Calculated properties

AgCuSe6 (C2/m, No. 12) (biaxial ε∥ = -2%, (100) plane) was studied in r²SCAN+rVV10, where its longest Ag–neighbour distance in the first coordination sphere equals 2.644 Å and its lattice strain Δd/d0 of the (100) planes equals 2.342 %.
Li3Ag2Cu (Amm2, No. 38) (biaxial ε∥ = -2%, (001) plane) was studied in DFT-r2SCAN, where its longest Ag–neighbour distance in the first coordination sphere equals 2.899 Å and its lattice strain Δd/d0 of the (001) planes equals 2.197 %.